First-principles data

* CoMgP₄O₁₂ (C2/c): r2SCAN+U G 43.6 GPa, Young's modulus 108 GPa, ν 0.24, volumetric mass density 3.11 g cm⁻³, B 67.0 GPa, universal elastic anisotropy index 0.54
* Ta₄Ge₃As₅ (P4̄2m): GGA-PBEsol G 84 GPa, Young's modulus 213 GPa
* ZnBeCo₂ (P6̄m2): r²SCAN G 60 GPa, Young's modulus 159 GPa
* C₃H₆BiI₂NS₂ (C2/c): r2SCAN+rVV10 G 4.8 GPa, Young's modulus 12.6 GPa, ν 0.31, volumetric mass density 3.63 g cm⁻³, B 10.4 GPa, universal elastic anisotropy index 1.6
* CrW₆Ti (P4/mmm): r²SCAN G 125 GPa, Young's modulus 326 GPa, ν 0.31, volumetric mass density 16.3 g cm⁻³, B 283 GPa, universal elastic anisotropy index 0.07
* Cs₃OAt (P6₃/mmc): r2SCAN+rVV10 G 7.0 GPa, Young's modulus 17.6 GPa, ν 0.25, volumetric mass density 5.15 g cm⁻³, B 11.7 GPa, universal elastic anisotropy index 0.53
* Zn2Ni11O13 (Immm): r2SCAN+U G 102 GPa, Young's modulus 263 GPa
* FeGaGe (Fddd): r²SCAN G 57 GPa, Young's modulus 140 GPa